Simulation summary

r2SCAN+rVV10 predicts that La6As2Te3S (space group C2/m) has a minimum La–S interatomic distance of 2.96 Å, a minimum La–As interatomic distance of 3.02 Å and a minimum La–Te interatomic distance of 3.25 Å. r²SCAN predicts that NaPd3Si2 (space group Imm2) has a minimum Pd–Si interatomic distance of 2.40 Å and a minimum Na–Pd interatomic distance of 3.06 Å. r²SCAN predicts that Y2RuPd (space group Fm-3m) has a minimum Y–Pd interatomic distance of 2.98 Å and a minimum Y–Ru interatomic distance of 2.98 Å. r²SCAN predicts that HoFeC2 (space group Amm2) has a nearest-neighbour C–C distance of 1.42 Å, a minimum Fe–C interatomic distance of 1.92 Å and a minimum Ho–C interatomic distance of 2.58 Å. r2SCAN+rVV10 predicts that C19H14Cl2N2O (space group P-1, no. 2) has a minimum H–N interatomic distance of 1.01 Å, a minimum H–O interatomic distance of 1.06 Å, a minimum C–H interatomic distance of 1.08 Å, a minimum C–N interatomic distance of 1.31 Å, a minimum C–O interatomic distance of 1.33 Å and a nearest-neighbour C–C distance of 1.38 Å. r²SCAN predicts that Sr2CdTeO6 (space group P21/c) has a minimum Te–O interatomic distance of 1.93 Å, a minimum Cd–O interatomic distance of 2.27 Å and a minimum Sr–O interatomic distance of 2.51 Å. r²SCAN predicts that LaNiIrSn2 (space group P4/nmm, no. 129) has a minimum Ni–Sn interatomic distance of 2.51 Å, a minimum Ir–Sn interatomic distance of 2.66 Å and a minimum La–Sn interatomic distance of 3.35 Å. r2SCAN+U predicts that Ba2CrF6 (space group Cmce, no. 64) has a minimum Cr–F interatomic distance of 1.95 Å and a minimum Ba–F interatomic distance of 2.60 Å. r2SCAN+rVV10 gives Ga2TeSe4 (space group I4/m) a minimum Ga–Se interatomic distance of 2.43 Å and a minimum Te–Se interatomic distance of 2.83 Å. r2SCAN+rVV10 gives Fr2LiYBr6 (space group Fm-3m, no. 225) a minimum Li–Br interatomic distance of 2.73 Å, a minimum Y–Br interatomic distance of 2.78 Å and a minimum Fr–Br interatomic distance of 3.90 Å. r²SCAN predicts that La2Rh2Sb (space group P4/mbm, no. 127) has a minimum La–Rh interatomic distance of 2.87 Å and a minimum Rh–Sb interatomic distance of 2.94 Å. r²SCAN gives Zr11Os4 (space group Fm-3m) a minimum Zr–Os interatomic distance of 2.69 Å. r2SCAN+rVV10 predicts that C3HF6KO4S2 (space group C2/c, no. 15) has a minimum H–C interatomic distance of 1.08 Å, a minimum C–F interatomic distance of 1.33 Å, a minimum O–S interatomic distance of 1.44 Å and a minimum K–O interatomic distance of 2.64 Å. r²SCAN predicts that EuCuGa2 (space group Cmcm, no. 63) has a minimum Cu–Ga interatomic distance of 2.48 Å and a minimum Eu–Cu interatomic distance of 3.11 Å. r²SCAN predicts that Sr2Au2Ge (space group C2/m) has a minimum Au–Ge interatomic distance of 2.53 Å and a minimum Sr–Au interatomic distance of 3.23 Å. r²SCAN predicts that Au3In3Sb (space group R-3, no. 148) has a minimum Au–In interatomic distance of 2.77 Å and a minimum Au–Sb interatomic distance of 2.88 Å. r2SCAN+rVV10 gives AgInGeSe4 (space group I-4, no. 82) a minimum Ge–Se interatomic distance of 2.37 Å, a minimum In–Se interatomic distance of 2.61 Å and a minimum Ag–Se interatomic distance of 2.65 Å. r2SCAN+rVV10 predicts that CaBiS2Cl (space group C2/m) has a minimum Bi–S interatomic distance of 2.61 Å, a minimum Ca–Cl interatomic distance of 2.73 Å and a minimum Ca–S interatomic distance of 2.77 Å. r²SCAN gives Bi2PuO6 (space group Immm) a minimum Pu–O interatomic distance of 2.21 Å and a minimum Bi–O interatomic distance of 2.36 Å. r²SCAN predicts that NiAu5 (space group C2/m) has a minimum Ni–Au interatomic distance of 2.64 Å and a nearest-neighbour Au–Au distance of 2.79 Å. r2SCAN+rVV10 gives TlLaOSe (space group C2/m) a minimum La–O interatomic distance of 2.35 Å and a minimum Tl–Se interatomic distance of 3.06 Å. r²SCAN predicts that Ti2Ta2NbB6 (space group Cmmm) has a nearest-neighbour B–B distance of 1.81 Å, a minimum Ti–B interatomic distance of 2.32 Å, a minimum Ta–B interatomic distance of 2.38 Å and a minimum Nb–B interatomic distance of 2.43 Å. r2SCAN+rVV10 predicts that C4H5CdN3O6 (space group P21/c, no. 14) has a minimum O–H interatomic distance of 0.97 Å, a minimum N–H interatomic distance of 1.04 Å, a minimum C–O interatomic distance of 1.24 Å, a minimum C–N interatomic distance of 1.33 Å and a minimum Cd–O interatomic distance of 2.25 Å. r²SCAN gives HfTi5C4 (space group C2/m) a minimum Ti–C interatomic distance of 2.10 Å and a minimum Hf–C interatomic distance of 2.26 Å. r2SCAN+U+rVV10 predicts that MnSe2I12 (space group C2/m, no. 12) has a minimum Se–I interatomic distance of 2.67 Å and a minimum Mn–I interatomic distance of 2.81 Å. r²SCAN predicts that Sr6Ag2Au (space group P21/c, no. 14) has a minimum Sr–Au interatomic distance of 3.05 Å and a minimum Sr–Ag interatomic distance of 3.27 Å. r2SCAN+rVV10 gives C12H13F3N2O4 (space group P21) a minimum H–N interatomic distance of 1.03 Å, a minimum C–H interatomic distance of 1.08 Å, a minimum C–O interatomic distance of 1.21 Å, a minimum C–F interatomic distance of 1.34 Å and a nearest-neighbour C–C distance of 1.39 Å. r²SCAN gives LaRuGa3 (space group Pm-3m, no. 221) a minimum Ru–Ga interatomic distance of 2.37 Å and a minimum La–Ga interatomic distance of 3.35 Å. r²SCAN gives Sr2NiAs2 (space group C2/m) a minimum Ni–As interatomic distance of 2.31 Å and a minimum Sr–As interatomic distance of 3.18 Å. r2SCAN+rVV10 gives TlRaVS4 (space group P21/m, no. 11) a minimum V–S interatomic distance of 2.13 Å, a minimum Tl–S interatomic distance of 3.18 Å and a minimum Ra–S interatomic distance of 3.21 Å. r2SCAN+rVV10 gives C2H8NBr (space group P21/m, no. 11) a minimum H–N interatomic distance of 1.03 Å, a minimum C–H interatomic distance of 1.09 Å and a minimum H–Br interatomic distance of 2.31 Å. r²SCAN predicts that YZnSn (space group P63/mmc, no. 194) has a minimum Zn–Sn interatomic distance of 2.68 Å, a minimum Y–Zn interatomic distance of 2.95 Å and a minimum Y–Sn interatomic distance of 3.17 Å.